Cu9Ga4:Al (3 Al_Ga per 16 Ga sites)
functional: DFT (r2SCAN)
volume change vs. the unreacted elements: -8.84 %
heat of formation (ΔH_form): -0.139 eV/atom
energy relative to competing phases: 0.0000065 eV/atom